vdW-DF-cx predicts that Ga18Ca18TeSe17S27 [P3m1, #156] has a volume of the conventional unit cell (81 atoms) of 1951 Å³ and a volume per atom of 24.09 Å³.

PBE gives Ga2Al2N3As [P3m1] a volume of the conventional unit cell (Z = 1) of 108.4 Å³.

PET-MAD-S 1.6 (machine-learned potential) predicts that alpha-Mg has a volume of the conventional unit cell (2 atoms) of 45.53 Å³.

PBEsol gives ScAl3O6 [R-3] a volume of the conventional unit cell (hexagonal axes) of 294.6 Å³ and a number of formula units Z of 3.

HSE06 predicts that tetragonal BaO2 [I4/mmm, #139] has a volume of the conventional unit cell of 99.17 Å³, a number of formula units Z of 2 and a volume per atom of 16.53 Å³.

r2SCAN gives CoSrSi [P4/nmm, #129] a volume of the conventional unit cell of 137.1 Å³ and a number of atoms in the cell of 6.

PBEsol gives Cd2Sn2S2TeSe [Pmm2, #25] a volume of the conventional unit cell (8 atoms) of 193.8 Å³.

MACE-MPA-0 (machine-learned potential) predicts that TiZrSrBaO6 [Pmm2, #25] has a volume of the conventional unit cell of 141.1 Å³ and a number of atoms in the cell of 10.

rev-vdW-DF2 predicts that SnWSe4 [Pmn21, #31] has a volume of the conventional unit cell (Z = 2) of 294.5 Å³.

PBEsol gives Co4CuPt3Ni6 [P1] a volume of the conventional unit cell (14 atoms) of 162.3 Å³.

r²SCANh predicts that HfVO4 [P2/c] has a volume of the conventional unit cell (12 atoms) of 122.3 Å³.

LDA gives Co2CaSiP [I4mm, #107] a volume of the conventional unit cell of 134.9 Å³ and a number of atoms in the cell of 10.